formula & symmetry & functional & calculated VBM–CBM gap [eV] \\
\hline
strontium gallium oxide Sr$_3$Ga$_4$O$_9$ & P$\bar{1}$, #2 & HSE06 & 4.68 \\